Compound, Symmetry, Functional, Result, experimental value
cubic Co₃Al, Fm3̄m, GGA-PBEsol, plasma frequency of the majority-spin carriers 5.3 eV; N(E_F) for majority spin 0.21 per eV per atom; electron-phonon coupling strength in the majority-spin channel 0.20; transport e-ph coupling strength of majority-spin electrons 0.22; minority-spin plasma energy 2.1 eV; N(E_F) for minority spin 0.95 per eV per atom, -
C15 lanthanum dialuminide, -, r2SCAN meta-GGA, ħω_p 3.8 eV; rms Fermi velocity √⟨v_F²⟩ 0.45 ×10⁶ m/s; Allen–Dynes logarithmically averaged phonon energy 16 meV; coupling-weighted RMS phonon energy 20 meV; λ⟨(ħω)²⟩ 240 meV²; phonon energy at which the cumulative electron-phonon coupling λ(ω) reaches half its total 13 meV, -
rhombohedral FeRh₄Si₂, R3̄m, GGA-PBEsol, plasma frequency of the majority-spin carriers 3.8 eV; N(E_F) for majority spin 0.18 per eV per atom; electron-phonon coupling strength in the majority-spin channel 0.14; transport e-ph coupling strength of majority-spin electrons 0.15; minority-spin plasma energy 0.80 eV; N(E_F) for minority spin 0.027 per eV per atom, -
orthorhombic Sc₅MgZn₆, Immm, r2SCAN meta-GGA, ħω_p 3.5 eV; rms Fermi velocity √⟨v_F²⟩ 0.38 ×10⁶ m/s; total density of states at E_F (spin up + spin down) 0.59 per eV per atom; λ 0.33; transport EPC parameter 0.36; energy below which phonons contribute 50% of the transport coupling constant λ_tr 14 meV, -
hcp magnesium, P6₃/mmc, r2SCAN meta-GGA, ħω_p 7.4 eV; rms Fermi velocity √⟨v_F²⟩ 1.12 ×10⁶ m/s; total density of states at E_F (spin up + spin down) 0.38 per eV per atom; λ 0.23; transport EPC parameter 0.20; energy below which phonons contribute 50% of the transport coupling constant λ_tr 23 meV, electron–phonon coupling constant 0.35 (recommended thermodynamic lambda)
TbPdAl, P-62m, r2SCAN meta-GGA, a-axis plasma energy 3.1 eV; plasma energy along the c axis 5.0 eV, -
tetragonal SrPd₂Si₂, I4/mmm, r2SCAN meta-GGA, a-axis plasma energy 5.3 eV; plasma energy along the c axis 5.6 eV, -
orthorhombic TaCrP, Pnma, GGA-PBEsol, plasma frequency of the majority-spin carriers 1.9 eV; N(E_F) for majority spin 0.48 per eV per atom; electron-phonon coupling strength in the majority-spin channel 0.58; transport e-ph coupling strength of majority-spin electrons 0.61; minority-spin plasma energy 2.7 eV; N(E_F) for minority spin 0.32 per eV per atom, -
hexagonal ScZrSnC, P6₃mc, r2SCAN meta-GGA, a-axis plasma energy 4.4 eV; plasma energy along the c axis 1.0 eV, -
Ti4SiN2, Cmcm, r2SCAN meta-GGA, ħω_p 3.0 eV; rms Fermi velocity √⟨v_F²⟩ 0.29 ×10⁶ m/s; total density of states at E_F (spin up + spin down) 0.50 per eV per atom; λ 0.40; transport EPC parameter 0.42; energy below which phonons contribute 50% of the transport coupling constant λ_tr 29 meV, -
hexagonal SrAg₅, P6/mmm, r2SCAN meta-GGA, ħω_p 6.5 eV; rms Fermi velocity √⟨v_F²⟩ 0.99 ×10⁶ m/s; total density of states at E_F (spin up + spin down) 0.36 per eV per atom; λ 0.29; transport EPC parameter 0.28; energy below which phonons contribute 50% of the transport coupling constant λ_tr 8.0 meV, -
tetragonal HfCo₂Si₂, I4/mmm, PBEsol+SOC, a-axis plasma energy 3.7 eV; plasma energy along the c axis 5.6 eV, -
BaMg4In8, I4/mmm, r2SCAN meta-GGA, ħω_p 5.9 eV; rms Fermi velocity √⟨v_F²⟩ 0.95 ×10⁶ m/s; total density of states at E_F (spin up + spin down) 0.38 per eV per atom; λ 0.59; transport EPC parameter 0.56; energy below which phonons contribute 50% of the transport coupling constant λ_tr 7.3 meV, -
Er4YAl15, R-3m, r2SCAN meta-GGA, ħω_p 4.0 eV; rms Fermi velocity √⟨v_F²⟩ 0.66 ×10⁶ m/s; Allen–Dynes logarithmically averaged phonon energy 22 meV; coupling-weighted RMS phonon energy 26 meV; λ⟨(ħω)²⟩ 180 meV²; phonon energy at which the cumulative electron-phonon coupling λ(ω) reaches half its total 24 meV, -
tetragonal HoPd₂Ge₂, I4/mmm, r2SCAN meta-GGA, ħω_p 5.5 eV; rms Fermi velocity √⟨v_F²⟩ 0.69 ×10⁶ m/s; Allen–Dynes logarithmically averaged phonon energy 10 meV; coupling-weighted RMS phonon energy 14 meV; λ⟨(ħω)²⟩ 100 meV²; phonon energy at which the cumulative electron-phonon coupling λ(ω) reaches half its total 9.5 meV, -
orthorhombic Sc₄As₃Se, Cmmm, r2SCAN meta-GGA, ħω_p 3.8 eV; rms Fermi velocity √⟨v_F²⟩ 0.69 ×10⁶ m/s; Allen–Dynes logarithmically averaged phonon energy 24 meV; coupling-weighted RMS phonon energy 26 meV; λ⟨(ħω)²⟩ 110 meV²; phonon energy at which the cumulative electron-phonon coupling λ(ω) reaches half its total 27 meV, -